Task: estimate the r2SCAN+rVV10 result for Tl2PbCuCl6 [I4mm].
Answer: unsigned on-site spin magnetic moment (Cu, w/ SOC) 0.18 μB

Q: What does DFT (r2SCAN) give for the Hf-Ti-Bi compound HfTi3Bi3 [R-3]?
A: The unsigned on-site spin magnetic moment (Ti, w/ SOC) is 0.89 μB and the net spin magnetic moment including spin–orbit interaction is 3.28 μB per formula unit.

Task: estimate the DFT (r2SCAN) result for Hg2RhF8 [P-1].
Answer: unsigned on-site spin magnetic moment (Rh, w/ SOC) 0.56 μB and net spin magnetic moment including spin–orbit interaction 0.99 μB per formula unit

Task: estimate the DFT (r2SCAN) result for the Ti-Ta-Mn-Fe compound TiTaMnFe [P4mm].
Answer: unsigned on-site spin magnetic moment (Ti, w/ SOC) 0.20 μB, unsigned on-site spin magnetic moment (Fe, w/ SOC) 0.79 μB and net spin magnetic moment including spin–orbit interaction 0.15 μB per formula unit

Task: estimate the DFT (r2SCAN) result for the V-Ni-Pt compound V4NiPt5 [P4/mmm].
Answer: unsigned on-site spin magnetic moment (V, w/ SOC) 0.88 μB, unsigned on-site spin magnetic moment (Ni, w/ SOC) 0.63 μB and net spin magnetic moment including spin–orbit interaction 0.70 μB per formula unit

Task: estimate the r2SCAN+rVV10 result for InCrTe3 (indium chromium telluride) [P21/m].
Answer: unsigned on-site spin magnetic moment (Cr, w/ SOC) 3.21 μB and unsigned on-site spin magnetic moment (Te, w/ SOC) 0.11 μB

Q: What does r2SCAN+U give for BiMnOsO6 (bismuth manganese osmium oxide) [P42nm]?
A: The unsigned on-site spin magnetic moment (Mn, w/ SOC) is 4.06 μB, the unsigned on-site spin magnetic moment (Os, w/ SOC) is 0.43 μB and the net spin magnetic moment including spin–orbit interaction is 0.86 μB per formula unit.

Task: estimate the DFT (r2SCAN) result for the Mn-Co-Pt compound MnCoPt6 [C2/m].
Answer: unsigned on-site spin magnetic moment (Mn, w/ SOC) 4.03 μB, unsigned on-site spin magnetic moment (Co, w/ SOC) 2.29 μB, unsigned on-site spin magnetic moment (Pt, w/ SOC) 0.26 μB and net spin magnetic moment including spin–orbit interaction 7.72 μB per formula unit